Within r2SCAN+rVV10, Cd2ZnTe2Se (space group Cmc21) is found to have a cell volume V (24 atoms) of 721.9 Å³ and a volume per atom of 30.08 Å³.
Y2Br5 (space group P21/m) was studied in r2SCAN+rVV10, where its cell volume V (14 atoms) equals 407.8 Å³.
Within GGA-PBEsol, In3SbS2 (space group Fmmm, no. 69) is found to have a cell volume V (Z = 4) of 573.4 Å³ and a volume per atom of 23.89 Å³.
Within r²SCAN, NaAlC (space group P4/nmm, no. 129) is found to have a cell volume V (Z = 2) of 79.32 Å³.
Within PET-OMAD-S (machine-learned potential), MoW2 (space group I4/mmm, no. 139) is found to have a cell volume V of 93.46 Å³, a number of atoms in the cell of 6 and a volume per atom of 15.58 Å³.
ZnTlAlSeS2Te (space group P1, no. 1) was studied in PET-OMat-S (machine-learned potential), where its cell volume V (Z = 1) equals 188.2 Å³.
Within OFR2, Mn2NbGa (space group Fm-3m, no. 225) is found to have a cell volume V (Z = 4) of 210.2 Å³.
PdCu5 (space group Cmmm, no. 65) was studied in r²SCAN, where its cell volume V equals 144.8 Å³ and its number of atoms in the cell equals 12.
orthorhombic calcium dichloride (space group Pnnm, no. 58) was studied in PET-OMATPES (a learned potential that was trained on r2SCAN), at its own relaxed structure and not DFT's, where its cell volume V (6 atoms) equals 169.0 Å³.
Zr2GeSiO8 (space group P-4m2, no. 115) was studied in LDA, where its cell volume V equals 289.6 Å³ and its number of formula units Z equals 1.
InAlB2SbP3 (space group Pmm2, no. 25) was studied in PET-MAD-S 1.6 (machine-learned potential), where its cell volume V (Z = 1) equals 147.3 Å³.
Zr2PI2 (space group R-3m, no. 166) was studied in r2SCAN+rVV10, where its cell volume V (hexagonal axes) equals 401.1 Å³ and its number of formula units Z equals 3.